Calculated properties

At the G0W0@r²SCAN level, La₃O₆Y in R3̄, #148 shows a calculated difference between the direct and fundamental G0W0 band gaps without excitonic effects of 0.02 eV.